r2SCAN+U+rVV10 gives NiTeF2 (R-3m, no. 166) an ε1 at 633 nm of -4.7 and an absorptive part ε2 of the complex permittivity for 633 nm light of 0.69.
r2SCAN gives TiHf2 (Pnma, no. 62) an ε1 at 633 nm of -0.41 and an absorptive part ε2 of the complex permittivity for 633 nm light of 27.
r2SCAN predicts that YRuRhGe2 (I-4m2) has an ε1 at 633 nm of 3.4 and an absorptive part ε2 of the complex permittivity for 633 nm light of 18.
r2SCAN gives AuLa2Ca (Cmcm, no. 63) an ε1 at 633 nm of -10 and an absorptive part ε2 of the complex permittivity for 633 nm light of 18.
r2SCAN predicts that Ta3P (P4_2/n, no. 86) has an ε1 at 633 nm of 3.7 and an absorptive part ε2 of the complex permittivity for 633 nm light of 25.
r2SCAN gives Ga9Cu2Y3 (Immm, no. 71) an ε1 at 633 nm of 1.6 and an absorptive part ε2 of the complex permittivity for 633 nm light of 29.
r2SCAN gives GaPtBa (P2_13, no. 198) an ε1 at 633 nm of 7.9 and an absorptive part ε2 of the complex permittivity for 633 nm light of 11.
r2SCAN gives LaScZn (P4/nmm) an ε1 at 633 nm of -3.1 and an absorptive part ε2 of the complex permittivity for 633 nm light of 22.
r2SCAN gives V11Ir (Immm) an ε1 at 633 nm of 0.80 and an absorptive part ε2 of the complex permittivity for 633 nm light of 27.
r2SCAN predicts that Zn3RuMg2 (R-3m, no. 166) has an ε1 at 633 nm of 5.7 and an absorptive part ε2 of the complex permittivity for 633 nm light of 16.
r2SCAN+rVV10 gives Sn4SbSeS2 (P2/m, no. 10) an ε1 at 633 nm of -0.61 and an absorptive part ε2 of the complex permittivity for 633 nm light of 44.
r2SCAN gives RhRu2YC (P4/mmm, no. 123) an ε1 at 633 nm of 11 and an absorptive part ε2 of the complex permittivity for 633 nm light of 19.
r2SCAN+rVV10 predicts that AuIrBa4I2 (P2/m, no. 10) has an ε1 at 633 nm of 5.0 and an absorptive part ε2 of the complex permittivity for 633 nm light of 3.7.
r2SCAN+rVV10 gives Sn2SrP2 (P-3m1, no. 164) an ε1 at 633 nm of 16 and an absorptive part ε2 of the complex permittivity for 633 nm light of 5.4.
r2SCAN gives Au4Na6K (P-6m2, no. 187) an ε1 at 633 nm of -1.5 and an absorptive part ε2 of the complex permittivity for 633 nm light of 4.3.
r2SCAN gives Pt7Eu3B2 (R-3m, no. 166) an ε1 at 633 nm of -7.5 and an absorptive part ε2 of the complex permittivity for 633 nm light of 19.